TaNbCu2Al2 in No. 38, (001) slab by r2SCAN meta-GGA → surface formation energy 2.32 J/m2
K2NaInI4 in P2/m by r²SCAN+SOC (remark: doubtful: it includes the strain energy of another functional's geometry) → formation energy per atom -1.44 eV atom⁻¹
Ca3V2O7 in I4/mmm by DFT-LDA (remark: doubtful: it includes the strain energy of another functional's geometry) → formation energy per atom -3.20 eV atom⁻¹
MnFeZn2 in No. 139 by r2SCAN meta-GGA → number of 3d electrons per manganese atom in filled states 5.8, centroid of the occupied Mn 3d PDOS (E_F = 0) -2.59 eV, number of 3d electrons per iron atom in filled states 6.9, centroid of the occupied Fe 3d PDOS (E_F = 0) -2.42 eV, number of 3d electrons per zinc atom in filled states 10, centroid of the occupied Zn 3d PDOS (E_F = 0) -7.53 eV
Al3SbO6 in No. 147 by r²SCAN+rVV10 → calculated density 4.46 g/cm3, energy above the convex hull of competing phases 28 meV atom⁻¹, cohesive energy (E_coh) 5.98 eV atom⁻¹
Ba3MnTi2O9 in P63mc by r²SCAN+U → m_n* parallel to the (001) plane 11 mₑ, electron effective mass along [001] 46 mₑ
TiFeNiIr in No. 47 by r2SCAN meta-GGA → ρλ figure of merit along the worst transport axis 12.7 ×10⁻¹⁶ Ω m², spin polarization P of the electric current -44 %
NbReSi in No. 46, (011) slab, top layer a half layer of Nb, then Nb and 2 Si by r2SCAN meta-GGA → WF 4.34 eV
ZnIn2S4 in No. 160 by r²SCAN+rVV10 shifted to the HSE06 gap → ordinary index n_o at 589 nm (E ⊥ c) 2.67, real part of the refractive index for E ∥ c at 589 nm 3.08
RbGaHf2O6 in P4/mmm by MACE-MPA-0 (machine-learned potential) (remark: without LO-TO splitting) → maximum zone-center phonon frequency (no LO-TO splitting) 705 cm⁻¹
AuIn3Te5 in No. 21 by Boltzmann equation in r²SCAN+rVV10 → coherence fraction κ_C/(κ_P + κ_C) at room temperature from r2SCAN BTE calculations 30.18 %, highest-to-lowest directional ratio of lattice thermal conductivity κ_l at room temperature obtained by solving the BTE with r2SCAN force constants 1.24, lowest directional κ_L at room temperature (r2SCAN, phonon BTE) 0.34 W/mK, r2SCAN BTE mode-averaged phonon linewidth normalized by frequency at room temperature 5.92 %, mean phonon thermal conductivity κ_ph at room temperature calculated using r2SCAN with van der Waals corrections 0.39 W/mK
ZrTi2TaN4 in No. 10 by r2SCAN meta-GGA → D(E_F) with spin-orbit interaction 0.41 per eV per atom, spin-orbit-corrected cohesive energy E_coh 6.88 eV atom⁻¹
PdZn8 in No. 139 by r2SCAN meta-GGA → optical dielectric constant (real part, 633 nm) -23, imaginary permittivity ε″ at 633 nm 22
CS2 in No. 136 by r²SCAN+D3(BJ) → K_0 5 GPa
BiBO3 in No. 14 by r2SCAN meta-GGA → rms displacement u_rms of O along [100] at T = 298 K 0.109 Å, O rms displacement from equilibrium along b, ⟨u_b²⟩^(1/2), at 298 K 0.102 Å, O c-axis RMS displacement at 298 K 0.117 Å
Na2ZrSe3 in No. 12 by r²SCAN shifted to the HSE06 gap → calculated absorption onset energy minus bandgap 0.42 eV, photon energy hν at the 10 per micron onset of direct absorption 2.65 eV, direct absorption coefficient at 589 nm 0.00 per μm, ideal solar conversion efficiency of a 0.5 micron thick PV cell without phonon-assisted absorption 9.6 %